DFT results

- Ta4WMo3 in Pmmm, neutral Mo vacancy (site 2 of 2), 32-atom cell: HSE06 DOS within ~0.4 eV of E_F 0.701 states/eV per atom
- GaAgRhMg in F4̄3m, cubic: PET-OMAD-S (machine-learned potential) wavenumber of the lowest-lying optical phonon at the Brillouin zone centre (negative if imaginary) 114.8 cm^-1
- C12H8BrClN2O4 in P-1: r2SCAN+rVV10 shifted to the HSE06 gap zero-frequency electronic refractive index 1.82, electronic contribution to the dielectric constant 3.30, n at 589 nm 1.88, long-wavelength Δn 0.493, optical anisotropy Δn (589 nm) 0.557, Abbe number (ν_d) 17
- Rh₂Sb/3C-SiC(110) contact: r²SCAN energy per unit interface area 1.12 J m⁻²
- ordered Mg₀.₂₅Cd₀.₇₅Te in P4̄3m, cubic: r2SCAN+rVV10 theoretical direct band gap with SOC 1.37 eV
- CuTlTe2 in I-42d, +3.38% shear strain between [100] and [001]: r²SCAN DOS within ~0.2 eV of E_F 0.090 states/eV per atom, E_strain 2.798 meV per atom, shear component of the stress tensor 0.841 GPa
- Co₃Mn₅ in Cmmm, orthorhombic: r²SCAN Fermi-level DOS projected onto Mn 3d orbitals (per eV per Mn atom) 0.19, Fermi-level DOS projected onto Co 3d orbitals (per eV per Co atom) 0.17
- Au₄Cu₂Sr₃ in C2/m, monoclinic: r²SCAN atomic volume 24.4 Å3/atom
- KScP2S6 in Fdd2: r2SCAN+rVV10 shifted to the HSE06 gap RI at 589 nm (along a) 2.13, RI at 589 nm (along b) 2.18, refractive index n_c at 589 nm 2.30
- ULiCl₆ in C2, monoclinic: r2SCAN+rVV10 shifted to the HSE06 gap zero-frequency electronic refractive index 1.84, electronic contribution to the dielectric constant 3.37, n at 589 nm 1.88, long-wavelength Δn 0.026, optical anisotropy Δn (589 nm) 0.029, Abbe number (ν_d) 26
- Zn₂HfSc in P4/mmm, tetragonal: r²SCAN maximum ρλ over the transport axes 17.4 ×10⁻¹⁶ Ω m²
- PtRhLa₂Ge₄ in Amm2, orthorhombic: r²SCAN Fermi-level DOS projected onto La 5d orbitals (per eV per La atom) 0.51, Fermi-level DOS projected onto La 4f orbitals (per eV per La atom) 0.090, Fermi-level DOS projected onto Rh 4d orbitals (per eV per Rh atom) 0.41, Fermi-level DOS projected onto Pt 5d orbitals (per eV per Pt atom) 0.22, Fermi-level DOS projected onto Ge 4s orbitals (per eV per Ge atom) 0.049, Fermi-level DOS projected onto Ge 4p orbitals (per eV per Ge atom) 0.31
- Al₂Sr₃ in Cmmm, orthorhombic: r²SCAN R at λ = 450 nm 52 %, R at λ = 550 nm 50 %, R at λ = 633 nm 51 %, R at λ = 650 nm 52 %
- ordered EuS₀.₂₅Te₀.₇₅ in C2/m, monoclinic: PBEsol magnetic moment 3.48 μ_B/atom
- InCo₂CrC in P4/mmm, tetragonal: r²SCAN CIELAB lightness 74, a* -1, CIELAB b* (+ yellow, − blue) 7, C*_ab 7
- Al₄PtCa in Pmma, orthorhombic: r²SCAN CIELAB lightness 83, a* 1, CIELAB b* (+ yellow, − blue) -1, C*_ab 2
- Al₃NiZr₂ in P6₃/mmc, hexagonal: r²SCAN (remark: metallic, and in good metals electrons carry most of the heat) Pugh's ratio B/G 1.45, speed of longitudinal sound waves 6.80 km s⁻¹, transverse sound velocity 4.08 km s⁻¹, mean sound speed 4.51 km s⁻¹, Debye temperature 527 K, minimum lattice thermal conductivity κ_min 1.3 W/m·K
- Na4CoO3 in Cc: HSE06 theoretical VBM–CBM gap 2.76 eV
- chalcopyrite MgSiP₂ in I4̄2d, tetragonal, sheared by +0.75% between the [100] and [001] axes: PBEsol wavenumber of the lowest-lying optical phonon at the Brillouin zone centre (negative if imaginary) 114.8 cm^-1
- FeCoSr₂O₆ in I4/mmm, tetragonal: r2SCAN+U R at λ = 450 nm 37 %, R at λ = 550 nm 38 %, R at λ = 633 nm 34 %, R at λ = 650 nm 33 %
- Pm-3m Ti3AlC(100) on Fm-3m MgO(100): r2SCAN+rVV10 (remark: this method failed a lab check: work of separation) work of separation (WoS) 2.33 J m⁻²
- RuCoTiSc in P4mm, tetragonal: r²SCAN electron occupation of the 3d subshell per scandium atom 1.9, occupied Sc 3d band centre relative to E_F -2.15 eV, electron occupation of the 3d subshell per titanium atom 2.8, occupied Ti 3d band centre relative to E_F -2.39 eV, electron occupation of the 3d subshell per cobalt atom 7.9, occupied Co 3d band centre relative to E_F -2.14 eV
- AlCr₅V₄ in P4/mmm, tetragonal: r²SCAN interband contribution to ε_2 at 3 eV 30, interband contribution to ε_2 at 5 eV 9.1
- RuRhLa₂O₈ in P1̄, triclinic: r²SCAN energy above the convex hull 91 meV per atom, energy of cohesion 5.62 eV/atom, density ρ 5.97 g/cm3